Computed values

| compound | symmetry | case | functional | V/N [Å^3/atom] |
|---|---|---|---|---|
| GdNiO2 | P4/mmm | at 8 gigapascals | r2SCAN | 11.4 |